TaO2 [I41/amd]; WC; unit cell volume (12 atoms) 139.1 Å³
SnPtIrLaGe [P4/nmm]; PBE; unit cell volume 210.8 Å³; number of formula units Z 2
Co₃Li₂S₄ [C2/c]; r²SCAN; volume of the unit cell 662.8 Å³; number of atoms in the cell 36
trifluorosulfonium tetrafluoroborate ((SF₃)(BF₄)) [P31c]; r2SCAN+rVV10; unit cell volume (18 atoms) 275.9 Å³
CuBaSO₆ [P312]; GAM; unit cell volume (Z = 1) 121.7 Å³; volume per atom 13.52 Å³
Hf₅ScN₅ [C2/m]; r²SCAN; cell volume V (Z = 2) 275.7 Å³
AgTlKF₆ [C2]; r²SCAN; cell volume (Z = 2) 329.9 Å³
Na2Sn2O3 [R-3m]; r²SCAN; unit cell volume (hexagonal axes, 21 atoms) 377.2 Å³; volume per atom 17.96 Å³
Ge₂SiC [Pmm2]; PBEsol (remark: doubtful: the k-mesh, or the interpolation on it, may be too coarse); cell volume (Z = 1) 63.22 Å³; volume per atom 15.80 Å³
tetragonal PbTiO3 [P4mm]; PBE; volume of the unit cell 70.17 Å³; number of formula units Z 1
AlGeO₃ [P-31m]; PET-MAD-S 1.6 (machine-learned potential); conventional cell volume 116.9 Å³; number of atoms in the cell 10
LaNaCs₂P₂ [P4₂/nmc]; r²SCAN; conventional cell volume 416.5 Å³; number of atoms in the cell 12